P-type carriers in C4H8BNaO4 (C2/c) was studied in HSE06 + SOC, where its Seebeck coefficient at 300 K (doping 1e+18 per cm³) equals 672 μV/K, its Seebeck coefficient at 300 K (doping 1e+19 per cm³) equals 474 μV/K, its Seebeck coefficient at 300 K (doping 1e+20 per cm³) equals 278 μV/K and its Seebeck coefficient at 300 K (doping 1e+21 per cm³) equals 96 μV/K.
Within r2SCAN + SOC, p-type carriers in Al8SbAs7 (F-43m) is found to have a Seebeck coefficient at 300 K (doping 1e+18 per cm³) of 470 μV/K, a Seebeck coefficient at 300 K (doping 1e+19 per cm³) of 276 μV/K, a Seebeck coefficient at 300 K (doping 1e+20 per cm³) of 115 μV/K and a Seebeck coefficient at 300 K (doping 1e+21 per cm³) of 42 μV/K.
Within r2SCAN + SOC, conduction electrons in BaAg2MgV2O8 (P-3) (remark: The electrons are so heavy that they may hop rather than move in bands, which the calculation assumes) is found to have a Seebeck coefficient at 300 K (doping 1e+18 per cm³) of -786 μV/K, a Seebeck coefficient at 300 K (doping 1e+19 per cm³) of -588 μV/K, a Seebeck coefficient at 300 K (doping 1e+20 per cm³) of -390 μV/K and a Seebeck coefficient at 300 K (doping 1e+21 per cm³) of -199 μV/K.
Conduction electrons in ZrC5H5Br3 (P-1) was studied in HSE06 + SOC (remark: The electrons are so heavy that they may hop rather than move in bands, which the calculation assumes), where its Seebeck coefficient at 300 K (doping 1e+18 per cm³) equals -766 μV/K, its Seebeck coefficient at 300 K (doping 1e+19 per cm³) equals -568 μV/K, its Seebeck coefficient at 300 K (doping 1e+20 per cm³) equals -369 μV/K and its Seebeck coefficient at 300 K (doping 1e+21 per cm³) equals -166 μV/K.
Within HSE06 + SOC, conduction electrons in BaCu2F8 (C2) (remark: The electrons are so heavy that they may hop rather than move in bands, which the calculation assumes) is found to have a Seebeck coefficient at 300 K (doping 1e+18 per cm³) of -808 μV/K, a Seebeck coefficient at 300 K (doping 1e+19 per cm³) of -610 μV/K, a Seebeck coefficient at 300 K (doping 1e+20 per cm³) of -411 μV/K and a Seebeck coefficient at 300 K (doping 1e+21 per cm³) of -211 μV/K.
Within HSE06 + SOC, electrons in BaAg2GeSeS3 (P1) is found to have a Seebeck coefficient at 300 K (doping 1e+18 per cm³) of -349 μV/K, a Seebeck coefficient at 300 K (doping 1e+19 per cm³) of -179 μV/K and a Seebeck coefficient at 300 K (doping 1e+20 per cm³) of -73 μV/K.
P-type carriers in CaMgZnF6 (P-31c) was studied in HSE06 + SOC (remark: The holes are so heavy that they may hop rather than move in bands, which the calculation assumes), where its Seebeck coefficient at 300 K (doping 1e+18 per cm³) equals 816 μV/K, its Seebeck coefficient at 300 K (doping 1e+19 per cm³) equals 618 μV/K, its Seebeck coefficient at 300 K (doping 1e+20 per cm³) equals 420 μV/K and its Seebeck coefficient at 300 K (doping 1e+21 per cm³) equals 226 μV/K.
Within HSE06 + SOC, conduction electrons in orthorhombic RuB2 is found to have a Seebeck coefficient at 300 K (doping 1e+18 per cm³) of 1 μV/K, a Seebeck coefficient at 300 K (doping 1e+19 per cm³) of 1 μV/K, a Seebeck coefficient at 300 K (doping 1e+20 per cm³) of 1 μV/K and a Seebeck coefficient at 300 K (doping 1e+21 per cm³) of 1 μV/K.
Conduction electrons in Sr(H2PO2)2 (C2/c) was studied in HSE06 + SOC, where its Seebeck coefficient at 300 K (doping 1e+18 per cm³) equals -627 μV/K, its Seebeck coefficient at 300 K (doping 1e+19 per cm³) equals -429 μV/K, its Seebeck coefficient at 300 K (doping 1e+20 per cm³) equals -238 μV/K and its Seebeck coefficient at 300 K (doping 1e+21 per cm³) equals -90 μV/K.
P-type carriers in CoAsS (P213) was studied in r2SCAN + SOC (remark: The undoped crystal's own electrons and holes change the coefficient by 10 μV/K or more up to 10¹⁸ per cm³ at 900 K, and the second set's often at heavier doping and lower temperature too. Those values hang on the gap, and on giving electrons and holes the same relaxation time. r2SCAN usually makes a gap too narrow. HSE06 gives these bands a gap of 1.72 eV), where its Seebeck coefficient at 300 K (doping 1e+18 per cm³) equals 602 μV/K, its Seebeck coefficient at 300 K (doping 1e+19 per cm³) equals 405 μV/K, its Seebeck coefficient at 300 K (doping 1e+20 per cm³) equals 222 μV/K and its Seebeck coefficient at 300 K (doping 1e+21 per cm³) equals 79 μV/K.
Within r2SCAN + SOC, electrons in Sn2P2S6 (R-3) is found to have a Seebeck coefficient at 300 K (doping 1e+18 per cm³) of -642 μV/K, a Seebeck coefficient at 300 K (doping 1e+19 per cm³) of -443 μV/K, a Seebeck coefficient at 300 K (doping 1e+20 per cm³) of -246 μV/K and a Seebeck coefficient at 300 K (doping 1e+21 per cm³) of -69 μV/K.
Within HSE06 + SOC, conduction electrons in AgMg2AlS4 (I-42m) is found to have a Seebeck coefficient at 300 K (doping 1e+18 per cm³) of -320 μV/K, a Seebeck coefficient at 300 K (doping 1e+19 per cm³) of -141 μV/K and a Seebeck coefficient at 300 K (doping 1e+20 per cm³) of -38 μV/K.
Within r2SCAN + SOC, p-type carriers in CuAl3As2Se2 (P-4m2) (remark: The undoped crystal's own electrons and holes change the coefficient by 10 μV/K or more up to 10¹⁸ per cm³ at 900 K, and the second set's often at heavier doping and lower temperature too. Those values hang on the gap, and on giving electrons and holes the same relaxation time. r2SCAN usually makes a gap too narrow. HSE06 gives these bands a gap of 1.97 eV) is found to have a Seebeck coefficient at 300 K (doping 1e+18 per cm³) of 600 μV/K, a Seebeck coefficient at 300 K (doping 1e+19 per cm³) of 404 μV/K, a Seebeck coefficient at 300 K (doping 1e+20 per cm³) of 221 μV/K and a Seebeck coefficient at 300 K (doping 1e+21 per cm³) of 91 μV/K.
Conduction electrons in KTmS2 (R-3m) was studied in r2SCAN + SOC, where its Seebeck coefficient at 300 K (doping 1e+18 per cm³) equals -537 μV/K, its Seebeck coefficient at 300 K (doping 1e+19 per cm³) equals -340 μV/K, its Seebeck coefficient at 300 K (doping 1e+20 per cm³) equals -157 μV/K and its Seebeck coefficient at 300 K (doping 1e+21 per cm³) equals -43 μV/K.
Within r2SCAN + SOC, p-type carriers in Cu2GaAlS4 (I-4) is found to have a Seebeck coefficient at 300 K (doping 1e+18 per cm³) of 548 μV/K, a Seebeck coefficient at 300 K (doping 1e+19 per cm³) of 354 μV/K, a Seebeck coefficient at 300 K (doping 1e+20 per cm³) of 192 μV/K and a Seebeck coefficient at 300 K (doping 1e+21 per cm³) of 92 μV/K.
P-type carriers in Cu2ZnSnSeS3 (P1) was studied in HSE06 + SOC, where its Seebeck coefficient at 300 K (doping 1e+18 per cm³) equals 528 μV/K, its Seebeck coefficient at 300 K (doping 1e+19 per cm³) equals 337 μV/K, its Seebeck coefficient at 300 K (doping 1e+20 per cm³) equals 176 μV/K and its Seebeck coefficient at 300 K (doping 1e+21 per cm³) equals 63 μV/K.